First-principles data

the gallium bismuth antimonide Ga₄BiSb₃ in P4̄3m was studied in optB88-vdW, where its calculated VBM–CBM gap equals 0.00 eV. Within r2SCAN + spin-orbit coupling, the platinum sulfide PtS in P4₂/m (remark: The undoped crystal's own electrons and holes change the coefficient by 10 μV/K or more up to 10¹⁹ per cm³ at 600 K and up to 10²⁰ at 900 K, and the second set's often at heavier doping and lower temperature too. Those values, of which some even have their sign reversed, hang on the gap, and on giving electrons and holes the same relaxation time. r2SCAN usually makes a gap too narrow. HSE06 gives these bands a gap of 1.19 eV) is found to have an intrinsic thermopower at 300 K of -136 uV/K, an intrinsic thermopower at 600 K of -94 uV/K and an intrinsic thermopower at 900 K of -77 uV/K. Within DFT (r2SCAN), intermetallic Fe₂RhPt₃ in Cmmm is found to have a Bader volume averaged over Fe sites of 10.0 Å^3, a Bader volume averaged over Rh sites of 14.2 Å^3 and a Bader volume averaged over Pt sites of 17.1 Å^3. Within hybrid DFT (HSE06), Sr₂CoO₂Cl₂ in I4/mmm is found to have a high-frequency dielectric constant ε∞ of 3.51, a refractive index (RI) of 1.87, an optical anisotropy Δn of 0.038, a below-bandgap Fresnel reflectance of 0.093 and an electronic polarisability of 13.6 Å³ per formula unit. a film of monoclinic CuAl(001) on tetragonal Bi₂O₂Se(103) was studied in r2SCAN+rVV10, where its shortest film–substrate distance equals 1.79 angstrom. intermetallic Ti₂Pd₄Cu₃ in C2/m was studied in DFT (r2SCAN), where its interband imaginary permittivity ε″ at 0.5 eV equals 49, its interband imaginary permittivity ε″ at 0.75 eV equals 30, its interband imaginary permittivity ε″ at 1 eV equals 28, its interband imaginary permittivity ε″ at 1.25 eV equals 34, its interband imaginary permittivity ε″ at 1.5 eV equals 32 and its interband imaginary permittivity ε″ at 2 eV equals 25. Within DFT (r2SCAN), intermetallic Zr₇Zn in Fm3̄m is found to have a calculated VBM–CBM gap of 0.00 eV. Within hybrid DFT (HSE06), Bi6UO12 in R-3 is found to have a calculated VBM–CBM gap of 3.31 eV. the magnesium cadmium zinc selenide Mg₃CdZn₂Se₆ in P1 was studied in DFT (r2SCAN), where its V/N equals 25.4 Å³ per atom. Within HSE03, intermetallic Ag₅Mg₃ in C2/m (on the lattice of Ag5Ga3) is found to have a DOS within ~0.2 eV of EF of 0.241 states/eV per atom. Within a learned potential, on a structure that the potential relaxed and DFT didn't, Cu₂Si₅O₁₁ in P222₁ is found to have an equilibrium volume V0 from ML force field relaxation only (no DFT relaxation) of 15.41 Å³ per atom, a formation energy from a machine-learning potential on its own relaxed structure without DFT relaxation of -2.718 eV atom⁻¹ and an energy relative to competing phases from a machine-learning potential, on a geometry optimized with the potential but not with DFT of 31 meV/atom. Within DFT (r2SCAN), intermetallic Fe₃Rh in Immm is found to have an enthalpy of formation of -0.15 eV atom⁻¹. Within DFT (r2SCAN), the (110) CdPo surface in F4̄3m is found to have a surface ionization potential of 5.05 eV. Within r2SCAN+rVV10 with HSE06 band edges, the cubic AgCl(110)/cubic K₂SiF₆(110) heterointerface is found to have a valence band discontinuity ΔEv (positive if higher in AgCl) of 4.78 eV and a conduction band discontinuity ΔEc (positive if higher in AgCl) of -3.06 eV. Within PBEsol, with independent particles, Mo3O3N in P63/m (gap: HSE06, wavelength: 193, period: 100, width: 30, height: 150) is found to have a n (film, λ = 193 nm) of 2.36 and a film extinction coefficient at 193 nm of 1.43. the vanadium sulfide VS₂ in P6₃mc was studied in r2SCAN+rVV10, where its shear modulus μ equals 29.9 GPa, its modulus of elasticity equals 74.3 GPa, its ν equals 0.24, its crystal density equals 3.62 g/cm³, its modulus of hydrostatic compression equals 34.2 GPa and its universal elastic anisotropy index equals 5.5. Within r2SCAN+rVV10, zincblende GaBi in F4̄3m is found to have a bulk modulus of 45 GPa. intermetallic TiAuGa₂ in Cmcm was studied in DFT (r2SCAN), where its V/N equals 16.3 Å³ per atom. Within DFT (r2SCAN), the scandium manganese iron boride Sc₂MnFe₅B₂ in P4/mbm is found to have a plasma energy ħω_p of 3.04 eV, a Fermi-surface rms average of vF of 3.18 ×10⁵ m/s, a bulk resistivity × electron mean free path of 19.3 ×10⁻¹⁶ Ω m², a lowest Drude plasma frequency of 2.36 eV, a ħω_p (max) of 4.09 eV and an electrical resistivity times electron mean free path (ρ·λ) for transport along the best axis of 12.0 ×10⁻¹⁶ Ω m². Within r2SCAN + spin-orbit coupling, holes in the valence band of copper molybdenum oxide Cu₂MoO₄ in Fd3̄m (remark: The undoped crystal's own electrons and holes change the coefficient by 10 μV/K or more up to 10¹⁸ per cm³ at 600 K and up to 10²⁰ at 900 K, and the second set's often at heavier doping and lower temperature too. Those values, of which some even have their sign reversed, hang on the gap, and on giving electrons and holes the same relaxation time. r2SCAN usually makes a gap too narrow. HSE06 gives these bands a gap of 1.94 eV) is found to have a thermoelectric power (TEP) at 900 K with doping of 1e+18 per cubic centimetre of -304 uV/K, a thermoelectric power (TEP) at 900 K with doping of 1e+19 per cubic centimetre of 164 uV/K, a thermoelectric power (TEP) at 900 K with doping of 1e+20 per cubic centimetre of 502 uV/K and a thermoelectric power (TEP) at 900 K with doping of 1e+21 per cubic centimetre of 317 uV/K. intermetallic BaPt₂Sn₂ in P2₁/m was studied in DFT (r2SCAN), where its enthalpy of formation equals -0.87 eV atom⁻¹. the iron nickel arsenide FeNiAs₄ in P2/m was studied in DFT (r2SCAN) (remark: metallic, and in good metals electrons carry most of the heat), where its B/G ratio equals 1.49, its longitudinal sound velocity vL equals 5.75 km s⁻¹, its speed of sound (transverse waves) equals 3.42 km s⁻¹, its average speed of sound equals 3.79 km s⁻¹, its ΘD equals 450 K and its minimum lattice thermal conductivity equals 1.1 W m⁻¹ K⁻¹. Within DFT (r2SCAN), intermetallic MgCoZn₁₂ in C2/m is found to have a hyperbolic bandwidth of 0.00 eV and an average interband ε₂ between 800 and 2500 nm of 46. Within r2SCAN+rVV10, a neutral H monovacancy (V_{H}) in CuZrF₆·4H₂O in P2₁/c (site 4e at 0.24 0.71 0.48, H-rich) is found to have an unrelaxed formation energy E_f of 3.19 eV and a change in total magnetic moment of 1 μB. intermetallic Pd₅Cu₄ in I4/mmm (+1% biaxial strain in the (100) plane) was studied in PET-MAD-S 1.6 (machine-learned potential), where its V/N equals 13.6 Å³ per atom. HgSeCl in P-1 was studied in r2SCAN+rVV10, where its calculated lowest direct bandgap equals 1.04 eV and its calculated band gap including spin-orbit coupling equals 0.82 eV. intermetallic Sc₃Au₂In in P3̄m1 was studied in DFT (r2SCAN), where its bulk modulus equals 100 GPa. intermetallic La₃Rh₄Al₂ in C2/m was studied in DFT (r2SCAN), where its elastic stiffness constant C44 equals 9.6 GPa, its elastic stiffness constant C55 equals 28.7 GPa, its elastic stiffness constant C66 equals 14.3 GPa, its elastic stiffness constant C15 equals -2.7 GPa, its elastic stiffness constant C25 equals -5.3 GPa and its elastic stiffness constant C35 equals 15.1 GPa. Within DFT (r2SCAN), BaRh2In2 in I4/mmm is found to have a 450 nm reflectance of 52 %, a 550 nm reflectance of 53 %, a 633 nm reflectance of 53 % and a 650 nm reflectance of 56 %. the tantalum oxide TaO₂ in I4₁/a was studied in DFT (r2SCAN) (remark: without LO-TO splitting), where its highest phonon wavenumber at q = 0 (without LO–TO splitting) equals 790 cm^-1. the rubidium phosphide Rb₂P₃ in Fmmm was studied in r2SCAN+rVV10 and r2SCAN, where its electron Fröhlich coupling constant equals 1.87, its electron polaron binding energy equals 34 meV, its m*_pol (electron) equals 0.87 mₑ, its hole Fröhlich parameter αh equals 2.07, its hole polaron binding energy equals 37 meV and its polaronic hole mass equals 1.2 mₑ. Within DFT (r2SCAN), the lithium platinum silicide Li₃Pt₂Si in I4₁/amd is found to have a Pt 5d partial density of states at the Fermi level per eV per Pt atom of 0.19 and a Si 3p partial density of states at the Fermi level per eV per Si atom of 0.43.